First-principles data

r2SCAN meta-GGA run on Ca3PtBi2 (Pnma, no. 62) finished: V/N = 29.1 Å^3/atom
HSE06 hybrid DFT run on Mn2GaAl(AsO4)4 (C2, no. 5) finished: V/N = 15.5 Å^3/atom